HfTi2SiO8 (Imm2) by DFT-PBEsol → cell volume 245.0 Å³, number of formula units Z 2
RuAl (P4/mmm) by DFT-r2SCAN → cell volume 26.51 Å³, number of atoms in the cell 2, volume per atom 13.26 Å³
Cd3SbCl3 (Pm) by DFT-PBEsol → volume of the conventional unit cell 234.9 Å³, number of formula units Z 1
BaPbHf2O6 (R3) by DFT-r2SCAN → unit-cell volume (hexagonal axes, 30 atoms) 432.9 Å³